First-principles data

monoclinic BiMg3Sc4 [C2/m, No. 12] | r²SCAN | shear modulus μ 26.5 GPa | Young's modulus E 68.4 GPa | Poisson's ratio 0.29 | ρ 4.09 g/cc | K 53.8 GPa | universal elastic anisotropy (A_U) 2.8
Mn3Co [P4/mmm] | r²SCAN | shear modulus μ 78.1 GPa | Young's modulus E 189 GPa | Poisson's ratio 0.21 | ρ 7.10 g/cc | K 109 GPa | universal elastic anisotropy (A_U) 0.90
La4SbAsS2 [P2/m] | r2SCAN+rVV10 | shear modulus μ 41.5 GPa | Young's modulus E 105 GPa | Poisson's ratio 0.26 | ρ 5.92 g/cc | K 73.3 GPa | universal elastic anisotropy (A_U) 1.4
orthorhombic Al9Pd4Y11 [Cmmm, No. 65] | r²SCAN | shear modulus μ 40 GPa | Young's modulus E 102 GPa
tetragonal AgAlAu2 [P4/mmm, No. 123] | r²SCAN | shear modulus μ 30.1 GPa | Young's modulus E 83.9 GPa | Poisson's ratio 0.39 | ρ 13.2 g/cc | K 131 GPa | universal elastic anisotropy (A_U) 2.4
tetragonal As3In4Se [I-42m, No. 121] | r2SCAN+rVV10 | shear modulus μ 12 GPa | Young's modulus E 32 GPa
CuAsTe [Pnma] | r²SCAN | shear modulus μ 23 GPa | Young's modulus E 61 GPa
orthorhombic In2LaNi4Y [Pmm2, No. 25] | r²SCAN | shear modulus μ 38.9 GPa | Young's modulus E 102 GPa | Poisson's ratio 0.31 | ρ 7.78 g/cc | K 89.5 GPa | universal elastic anisotropy (A_U) 1.7
cubic FeGaRhV [F-43m, No. 216] | r²SCAN | shear modulus μ 76.9 GPa | Young's modulus E 204 GPa | Poisson's ratio 0.33 | ρ 8.95 g/cc | K 196 GPa | universal elastic anisotropy (A_U) 1.3
monoclinic Mo2O11V2 [C2, No. 5] | r2SCAN+rVV10 | shear modulus μ 48 GPa | Young's modulus E 124 GPa
L21 Co2ScSi | r²SCAN | shear modulus μ 100 GPa | Young's modulus E 250 GPa
monoclinic Ba2Cl7Er [P21/c, No. 14] | r2SCAN+rVV10 | shear modulus μ 16.5 GPa | Young's modulus E 43.1 GPa | Poisson's ratio 0.31 | ρ 4.20 g/cc | K 36.6 GPa | universal elastic anisotropy (A_U) 0.16
orthorhombic InNSr2 [Cmcm, No. 63] | r2SCAN+rVV10 | shear modulus μ 26.3 GPa | Young's modulus E 64.9 GPa | Poisson's ratio 0.24 | ρ 4.92 g/cc | K 40.2 GPa | universal elastic anisotropy (A_U) 0.33
cubic Ir4ScY [F-43m, No. 216] | r²SCAN | shear modulus μ 90.5 GPa | Young's modulus E 239 GPa | Poisson's ratio 0.32 | ρ 14.5 g/cc | K 224 GPa | universal elastic anisotropy (A_U) 0.37
orthorhombic Al2ErNi [Cmcm, No. 63] | r²SCAN | shear modulus μ 66.1 GPa | Young's modulus E 163 GPa | Poisson's ratio 0.23 | ρ 6.75 g/cc | K 101 GPa | universal elastic anisotropy (A_U) 0.53
tetragonal BiPd8 [I4/mmm, No. 139] | r²SCAN | shear modulus μ 33.4 GPa | Young's modulus E 93.9 GPa | Poisson's ratio 0.41 | ρ 12.3 g/cc | K 166 GPa | universal elastic anisotropy (A_U) 3.8
CuMnInSe3 [P-4] | r2SCAN+rVV10 | shear modulus μ 19 GPa | Young's modulus E 52 GPa
tetragonal ordered ScGa0.8Al0.2 [P4/mmm, No. 123] | r²SCAN | shear modulus μ 36.7 GPa | Young's modulus E 95.8 GPa | Poisson's ratio 0.31 | ρ 4.71 g/cc | K 82.8 GPa | universal elastic anisotropy (A_U) 6.9
monoclinic B5LaMgO10 [P21/c, No. 14] | r²SCAN | shear modulus μ 79.6 GPa | Young's modulus E 204 GPa | Poisson's ratio 0.28 | ρ 3.94 g/cc | K 152 GPa | universal elastic anisotropy (A_U) 0.61
orthorhombic AgScSnZn [Pmmm, No. 47] | r²SCAN | shear modulus μ 40.4 GPa | Young's modulus E 104 GPa | Poisson's ratio 0.29 | ρ 7.29 g/cc | K 82.2 GPa | universal elastic anisotropy (A_U) 0.29
orthorhombic AsCrO4 [Cmmm, No. 65] | r2SCAN+U | shear modulus μ 138 GPa | Young's modulus E 347 GPa | Poisson's ratio 0.26 | ρ 5.55 g/cc | K 236 GPa | universal elastic anisotropy (A_U) 1.8
NiInGa [F-43m] | r²SCAN | shear modulus μ 37.8 GPa | Young's modulus E 101 GPa | Poisson's ratio 0.34 | ρ 7.81 g/cc | K 104 GPa | universal elastic anisotropy (A_U) 0.03
orthorhombic Co2H6La [Cmmm, No. 65] | r²SCAN | shear modulus μ 60 GPa | Young's modulus E 148 GPa
rhombohedral AsBiHg [R3m, No. 160] | r2SCAN+rVV10 | shear modulus μ 10.3 GPa | Young's modulus E 26.6 GPa | Poisson's ratio 0.29 | ρ 9.11 g/cc | K 17.5 GPa | universal elastic anisotropy (A_U) 1.4